DFT results

Na2W2O7 in Cmce / an optimally tuned hybrid (PBE-based) / tuned fraction of short-range exact exchange 28.3 % / spread of the WF selected for tuning 1.05 Å²